DFT results

Rh5Ga6 in Immm, No. 71 / r2SCAN / volume of the conventional unit cell (22 atoms) 314.6 Å³
TaAl2 in Cmmm / AM05 / volume of the conventional unit cell 189.4 Å³ / number of atoms in the cell 12
ZrIr in Pm-3m / BEEF-vdW / volume of the conventional unit cell (Z = 1) 36.36 Å³ / volume per atom 18.18 Å³
Na2CdOsO6 in P21/c / r2SCAN / volume of the conventional unit cell 243.4 Å³ / number of formula units Z 2
Mn2ScMoO6 in P1 / r2SCAN+U / volume of the conventional unit cell (10 atoms) 115.7 Å³
Li2BiIrO6 in R3 / r2SCAN / volume of the conventional unit cell (hexagonal axes) 326.7 Å³ / number of formula units Z 3
Nd5NiS4 in C2/m, No. 12 / r2SCAN / volume of the conventional unit cell 480.8 Å³ / number of atoms in the cell 20
Mg5Zr3 in I4/mmm, No. 139 / MS-PBEl / volume of the conventional unit cell 358.3 Å³ / number of formula units Z 2